1. Ni-Pd-In compound NiPdIn2 (P4/mmm, No. 123): r²SCAN K0 136 GPa
2. lanthanum lead antimonide (La5Pb3Sb) (P63/mcm, No. 193): r²SCAN K0 42 GPa
3. Pd2InGa5 (Immm): r²SCAN K0 92 GPa
4. barium copper hafnium sulfide (Ba2Cu2HfS5) (C2/m, No. 12): PBEsol K0 63 GPa
5. Au-Cu-In compound AuCuIn (I4/mmm, No. 139): PET-MAD-S 1.6 (machine-learned potential) K0 97 GPa
6. scandium iron phosphide (ScFeP) (P-62m, No. 189): r²SCAN K0 129 GPa
7. LiYW2O8 (P2/c): r²SCAN K0 92 GPa
8. Ga2ZnIr2NiHf3 (Amm2, No. 38): r²SCAN K0 174 GPa
9. calcium palladium gold nitride (Ca2PdAuN) (P4/mmm, No. 123): r²SCAN K0 81 GPa
10. magnesium mercury selenide (MgHgSe2) (Cm, No. 8): r2SCAN+rVV10 K0 49 GPa
11. Ag-Al compound Ag3Al4 (R-3m, No. 166): r2SCAN+D4 K0 105 GPa
12. V-Pd-Pt-Au compound VPdPtAu (P4mm, No. 99): r²SCAN K0 178 GPa
13. SrNbF7 (P21/m): r²SCAN K0 58 GPa
14. barium zinc fluoride (Cmc21, No. 36): r²SCAN K0 62 GPa
15. rock-salt TaC (Fm-3m): r2SCAN+D3 K0 348 GPa; vs expt.: bulk modulus = 330 GPa (298 K, isothermal)
16. tantalum chromium boride (Ta2CrB6) (P6/mmm, No. 191): r²SCAN K0 274 GPa
17. mercury zinc telluride (HgZnTe2) (Cm, No. 8): r2SCAN+rVV10 K0 47 GPa
18. WNiB (Pnma): PBEsol K0 337 GPa
19. scandium manganese cobalt carbide (ScMnCo2C) (P4/mmm, No. 123): r²SCAN K0 134 GPa
20. Ga2Li2S2TeSe (C2, No. 5): PBEsol K0 39 GPa
21. Hf15VO32 (Cm): r²SCAN K0 162 GPa
22. Ta-Nb-W compound TaNbW2 (P4/mmm, No. 123): r²SCAN K0 250 GPa
23. monocalcium aluminate (Fd-3m, No. 227): PBEsol K0 170 GPa
24. Ba2AgO4 (I4/mmm): SevenNet-l3i5 (machine-learned potential) K0 76 GPa
25. LuCoGe (Pnma): r²SCAN K0 108 GPa
26. Ta-Mn-Zn compound Ta3Mn8Zn (P3m1, No. 156): r²SCAN K0 102 GPa
27. Ti4PTe5 (C2/m, No. 12): r²SCAN K0 54 GPa
28. Sr2CoP2O8 (P21/c, No. 14): r2SCAN+U K0 75 GPa
29. Cu6MnWSe8 (P-4m2): r²SCAN K0 37 GPa
30. CsSbTeO6 (Imma, No. 74): r2SCAN+rVV10 K0 135 GPa
31. (C4H4N2)(C2I2F4) (P-1): r2SCAN+rVV10 K0 12 GPa
32. pre-perovskite lead titanate (I4/m, No. 87): r²SCAN K0 68 GPa; vs expt.: PbTiO3 (tetragonal perovskite, P4mm): bulk modulus = 82.4 GPa (powder, 298 K, Birch-Murnaghan fit, K0' fixed at 4, diamond-anvil X-ray diffraction)